formula & symmetry & system & theory & result \\
\hline
Nb5Fe & #123 & - & PBEsol+DMFT & γ 20.430 mJ/(mol K²) \\
VPdS2 (11-20) surface & #187 & 7.7 Å film & PBEsol+DMFT & γ 9.956 mJ/(mol K²) \\
NaBa3RuO6 & #167 & - & r²SCAN & vibrational entropy S_vib at T = 50 K 24 J/(mol K); vibrational entropy S_vib at T = 100 K 82 J/(mol K); vibrational entropy S_vib at T = 200 K 192 J/(mol K); vibrational entropy S_vib at T = 298 K 279 J/(mol K); vibrational entropy S_vib at T = 600 K 454 J/(mol K); vibrational entropy S_vib at T = 1000 K 591 J/(mol K) \\
ErIrBe4 & #216 & element: Ir & r2SCAN, harmonic, at constant volume & C_V(298 K) from r2SCAN harmonic phonons 114.6 J/(mol K) \\
Gd2Au2Sn & P4/mbm & - & r²SCAN & convex hull distance ΔE_hull 35 meV atom⁻¹; cohesive energy (E_coh) 4.49 eV atom⁻¹; Fermi-level density of states 0.41 per eV per atom; band-structure Sommerfeld coefficient γ_band 4.80 mJ/(mol K²); volumetric mass density 11.44 g/cm3; SOC-corrected formation energy -0.887 eV atom⁻¹ \\
ordered BaPt2Ga1.5Al0.5 & #115 & - & r²SCAN & convex hull distance ΔE_hull 66 meV atom⁻¹; cohesive energy (E_coh) 4.78 eV atom⁻¹; Fermi-level density of states 0.49 per eV per atom; band-structure Sommerfeld coefficient γ_band 5.75 mJ/(mol K²); volumetric mass density 10.21 g/cm3; SOC-corrected formation energy -0.864 eV atom⁻¹ \\
Ni2PdZn8 & #12 & - & r²SCAN & convex hull distance ΔE_hull 30 meV atom⁻¹; cohesive energy (E_coh) 2.53 eV atom⁻¹; Fermi-level density of states 0.25 per eV per atom; band-structure Sommerfeld coefficient γ_band 6.4 mJ/(mol K²); volumetric mass density 8.66 g/cm3 \\
(H3O)CdCl3 & #62 & - & r2SCAN+rVV10 & vibrational entropy S_vib at T = 50 K 32.8 J/(mol K); vibrational entropy S_vib at T = 100 K 79.2 J/(mol K); vibrational entropy S_vib at T = 200 K 152.0 J/(mol K); vibrational entropy S_vib at T = 298 K 204.0 J/(mol K); vibrational entropy S_vib at T = 600 K 306.4 J/(mol K); vibrational entropy S_vib at T = 1000 K 390.4 J/(mol K) \\
Pd4CuAs2 & P4/mmm & - & r²SCAN & convex hull distance ΔE_hull 92 meV atom⁻¹; cohesive energy (E_coh) 3.95 eV atom⁻¹; Fermi-level density of states 0.77 per eV per atom; band-structure Sommerfeld coefficient γ_band 12.67 mJ/(mol K²); volumetric mass density 9.79 g/cm3 \\
Ce5V2O12 & #1 & - & r2SCAN+U & Fermi-level density of states 0.80 per eV per atom; band-structure Sommerfeld coefficient γ_band 35.5 mJ/(mol K²); volumetric mass density 6.20 g/cm3 \\
MgHf2Ti & #123 & - & PBEsol+DMFT & γ 11.660 mJ/(mol K²) \\
GdZnSn2 & P4/nmm & - & r²SCAN & convex hull distance ΔE_hull 23 meV atom⁻¹; cohesive energy (E_coh) 3.48 eV atom⁻¹; Fermi-level density of states 0.36 per eV per atom; band-structure Sommerfeld coefficient γ_band 3.40 mJ/(mol K²); volumetric mass density 8.10 g/cm3; SOC-corrected formation energy -0.476 eV atom⁻¹ \\
Y6ZnSe5 & C2/m & - & r²SCAN & convex hull distance ΔE_hull 0.0 meV atom⁻¹; cohesive energy (E_coh) 5.02 eV atom⁻¹; Fermi-level density of states 0.32 per eV per atom; band-structure Sommerfeld coefficient γ_band 9.1 mJ/(mol K²); volumetric mass density 5.66 g/cm3 \\
Mg5Pd6Si & #65 & - & r²SCAN & convex hull distance ΔE_hull 10 meV atom⁻¹; cohesive energy (E_coh) 3.85 eV atom⁻¹; Fermi-level density of states 0.37 per eV per atom; band-structure Sommerfeld coefficient γ_band 10.6 mJ/(mol K²); volumetric mass density 7.13 g/cm3 \\
Sc3TaN4 & #65 & - & r2SCAN, harmonic & upper-to-lower edge frequency ratio of the lowest phonon band gap (r2SCAN, 1 if no gap) 1.05; r2SCAN-calculated energy of zero-point motion 70.4 meV atom⁻¹; phonon entropy at 298 K calculated with r2SCAN 129.6 J/(mol K) \\
Ca2PdCuP2 & #187 & - & r²SCAN & convex hull distance ΔE_hull 2 meV atom⁻¹; cohesive energy (E_coh) 4.22 eV atom⁻¹; Fermi-level density of states 0.18 per eV per atom; band-structure Sommerfeld coefficient γ_band 2.58 mJ/(mol K²); volumetric mass density 4.50 g/cm3 \\
NiPt5 & #123 & - & PBEsol+DMFT & γ 31.122 mJ/(mol K²) \\
LaIrPO & P4/nmm & - & r²SCAN & convex hull distance ΔE_hull 0.0 meV atom⁻¹; cohesive energy (E_coh) 6.50 eV atom⁻¹; Fermi-level density of states 0.26 per eV per atom; band-structure Sommerfeld coefficient γ_band 2.44 mJ/(mol K²); volumetric mass density 9.04 g/cm3; SOC-corrected formation energy -2.172 eV atom⁻¹ \\
Tb6OsI10 & P-1 & - & r2SCAN+rVV10 & vibrational entropy S_vib at T = 50 K 182 J/(mol K); vibrational entropy S_vib at T = 100 K 400 J/(mol K); vibrational entropy S_vib at T = 200 K 670 J/(mol K); vibrational entropy S_vib at T = 298 K 835 J/(mol K); vibrational entropy S_vib at T = 600 K 1127 J/(mol K); vibrational entropy S_vib at T = 1000 K 1345 J/(mol K) \\
Ti3TaN & #221 & - & r²SCAN & lowest optical phonon frequency at Γ (imaginary shown as negative) 182.2 1/cm; isotropically averaged linear thermal expansion coefficient (TEC) at 300 K 5.670 ×10⁻⁶ K⁻¹; mode-averaged Grüneisen parameter at T = 300 K 1.303; isobaric heat capacity C_p at T = 300 K 107.65 J/(mol K); entropy S at T = 298.15 K 122.10 J/(mol K) \\
ordered Mg0.5Cd0.5GeP2 & #82 & - & r²SCAN & vibrational entropy S_vib at T = 50 K 11.6 J/(mol K); vibrational entropy S_vib at T = 100 K 34.0 J/(mol K); vibrational entropy S_vib at T = 200 K 76.8 J/(mol K); vibrational entropy S_vib at T = 298 K 109.6 J/(mol K); vibrational entropy S_vib at T = 600 K 174.8 J/(mol K); vibrational entropy S_vib at T = 1000 K 224.8 J/(mol K) \\
La4PS3 & #139 & - & r2SCAN+rVV10 & convex hull distance ΔE_hull 1 meV atom⁻¹; cohesive energy (E_coh) 6.05 eV atom⁻¹; Fermi-level density of states 0.46 per eV per atom; band-structure Sommerfeld coefficient γ_band 8.64 mJ/(mol K²); volumetric mass density 5.49 g/cm3 \\
Mn2Zr2CSn2 & #139 & on the lattice of Mn2Zr2CGe2 & PBEsol+DMFT & γ 52.409 mJ/(mol K²) \\
Mg5Ag2 & #15 & - & r²SCAN & convex hull distance ΔE_hull 29 meV atom⁻¹; cohesive energy (E_coh) 2.16 eV atom⁻¹; Fermi-level density of states 0.30 per eV per atom; band-structure Sommerfeld coefficient γ_band 5.04 mJ/(mol K²); volumetric mass density 4.02 g/cm3 \\
ZrMn6GaSn5 & #187 & - & r²SCAN & convex hull distance ΔE_hull 18 meV atom⁻¹; cohesive energy (E_coh) 3.56 eV atom⁻¹; Fermi-level density of states 0.57 per eV per atom; band-structure Sommerfeld coefficient γ_band 17.3 mJ/(mol K²); volumetric mass density 7.63 g/cm3; SOC-corrected formation energy -0.158 eV atom⁻¹ \\
VCrIr6 & P4/mmm & - & PBEsol+DMFT & γ 34.608 mJ/(mol K²) \\
CsBe2(BO3)F2 & R32 & - & r²SCAN & vibrational entropy S_vib at T = 50 K 24.3 J/(mol K); vibrational entropy S_vib at T = 100 K 57.6 J/(mol K); vibrational entropy S_vib at T = 200 K 116.1 J/(mol K); vibrational entropy S_vib at T = 298 K 165.6 J/(mol K); vibrational entropy S_vib at T = 600 K 282.6 J/(mol K); vibrational entropy S_vib at T = 1000 K 385.2 J/(mol K) \\
Ni2PtAl3 & #156 & -1% biaxial strain in the (10-10) plane & PBEsol+DMFT & γ 8.418 mJ/(mol K²) \\
Na4PbCe3S8 & R-3m & - & r²SCAN & convex hull distance ΔE_hull 2 meV atom⁻¹; cohesive energy (E_coh) 4.48 eV atom⁻¹; Fermi-level density of states 0.93 per eV per atom; band-structure Sommerfeld coefficient γ_band 35.2 mJ/(mol K²); volumetric mass density 4.12 g/cm3; SOC-corrected formation energy -1.796 eV atom⁻¹ \\
Y6Fe9Al5 & #140 & - & r²SCAN & convex hull distance ΔE_hull 16 meV atom⁻¹; cohesive energy (E_coh) 4.46 eV atom⁻¹; Fermi-level density of states 0.75 per eV per atom; band-structure Sommerfeld coefficient γ_band 35.4 mJ/(mol K²); volumetric mass density 5.14 g/cm3 \\
Pd5TlTe & #123 & - & r²SCAN & convex hull distance ΔE_hull 0.0 meV atom⁻¹; cohesive energy (E_coh) 3.84 eV atom⁻¹; Fermi-level density of states 0.38 per eV per atom; band-structure Sommerfeld coefficient γ_band 6.37 mJ/(mol K²); volumetric mass density 11.47 g/cm3; SOC-corrected formation energy -0.287 eV atom⁻¹ \\
Nd2CuO4 & I4/mmm & - & PBEsol+DMFT & γ 3.010 mJ/(mol K²) \\